Computed values

Sr2MgReO6 (space group Fm-3m, #225) by r2SCAN meta-GGA => cell volume V 490.1 Å³, number of formula units Z 4
SiO2 (silica) (space group Cc, #9) by PET-MAD-S 1.6 (machine-learned potential) => cell volume V 358.9 Å³, number of atoms in the cell 24
GeO2 (germanium dioxide) (space group Pccn, #56) by CHGNet 0.3.0 (machine-learned potential) => cell volume V (Z = 8) 397.0 Å³
Cu2Sb-type dimanganese antimonide by optB86b-vdW => cell volume V (Z = 2) 96.12 Å³